Computed values

Sc6SiP2S3 [C2/m, monoclinic]; DFT-r2SCAN; absorption cross section per unit volume of a small sphere in water from 400 to 700 nm: 17 μm²/μm³; absorption cross section per unit volume of a small sphere in water from 700 to 1350 nm: 12 μm²/μm³
ScPd4In3 [I4/mmm, tetragonal]; DFT-r2SCAN; bulk modulus B: 133 GPa
La2PdAgAs2O2 [P-4m2]; DFT-r2SCAN; electric field gradient V_zz at As: -5.63 ×10²¹ V/m²; As-site field-gradient asymmetry parameter: 0.29; absolute value of the nuclear quadrupole coupling constant of arsenic: 42.3 MHz; highest nuclear quadrupole resonance frequency of arsenic: 21.5 MHz
Ba3WN3 [P63/m, hexagonal]; r2SCAN+DMFT at 600 K; magnetic-ion share of the DMFT DOS at the gap edge where that share is smaller (0 if gapless or if a wide band sets the gap): 0.00 %
Li2Mn(AsO4)(CO3) [P21/m, monoclinic]; r2SCAN+U; C–O nearest-neighbor distance: 1.26 angstrom; As–O nearest-neighbor distance: 1.68 angstrom; Mn–O nearest-neighbor distance: 1.90 angstrom; Li–O nearest-neighbor distance: 1.98 angstrom
Zn4Se3S [P-43m], Zn 2p3/2 core level; DFT-HSE06; core-level binding energy referenced to the VBM: 1018.19 eV
Hf4In2BN [P-3m1, trigonal]; DFT-PBEsol; mean atomic volume: 17 A^3/atom
ε-Bi2O3, +1% axial strain in the [100] direction; evGW0@PBEsol; strong-absorption onset (α = 10 μm⁻¹): 4.064 eV; reflectivity at 589 nm: 15.90 %; refractive index at 589 nm: 2.326; k at 589 nm: 0.000; refractive index at 193 nm: 2.400; k at 193 nm: 1.593; vs lab value: unstrained Bi2O3 (P21/c): refractive index = 2.45 (at 589 nm)
C12H10Cl2N4Zn [C2/c, monoclinic]; r2SCAN+rVV10; H 1s orbital occupancy per atom: 0.7; normalized first moment of the occupied H 1s projected density of states about the VBM: -6.39 eV; Cl 3p orbital occupancy per atom: 5.7; normalized first moment of the occupied Cl 3p projected density of states about the VBM: -1.28 eV
LiSrP [P4/nmm]; DFT-PBEsol; lowest ω_opt(Γ) (< 0 if imaginary): 101.8 cm^-1
V6Mo5Ge [Immm, orthorhombic]; DFT-r2SCAN; V 3d orbital occupancy per atom: 3.9; occupied V 3d band centre relative to E_F: -1.81 eV; Mo 4d orbital occupancy per atom: 5.4; occupied Mo 4d band centre relative to E_F: -2.31 eV; Ge 4s orbital occupancy per atom: 1.4; occupied Ge 4s band centre relative to E_F: -9.77 eV
V4Cr3Fe [P4/mmm, tetragonal]; DFT-r2SCAN; ρλ along the worst axis: 10.4 ×10⁻¹⁶ Ω m²; transport spin polarization: -42 %
SmMnSbO [P4/nmm]; DFT-r2SCAN; absolute value of the nuclear quadrupole coupling constant of antimony: 45.8 MHz; highest nuclear quadrupole resonance frequency of antimony: 13.7 MHz; electric field gradient V_zz at O: -0.038 ×10²¹ V/m²; O-site field-gradient asymmetry parameter: 0.00; absolute value of the nuclear quadrupole coupling constant of oxygen: 0.024 MHz; highest nuclear quadrupole resonance frequency of oxygen: 0.007 MHz
NiTiTe2(010) slab [Pmna, orthorhombic], NM calculation; r2SCAN+rVV10; surface energy per unit area: 0.2 J m⁻²
Ba2HfO4 [I4/mmm, tetragonal], substitutional Al on the Hf site; r2SCAN with HSE06 band edges (remark: further charges may be stable); E_ZPL (electron capture, initial charge 0): 3.77 eV; reorganization energy for electron capture by the q = 0 defect: 0.96 eV; average phonon energy ⟨ħω⟩ for electron trapping at a defect of charge 0: 49 meV; HR factor S, lower limit (e⁻ capture, charge state 0): 19.8; configuration-coordinate crossing-point barrier for electron capture by the 0 charge state: 2.04 eV; peak emission energy E_em for electron capture at charge 0 (if radiative): 2.80 eV
Ta4FeZn [P4/mcc, tetragonal]; DFT-r2SCAN; magnetic moment: 0.0 μB per atom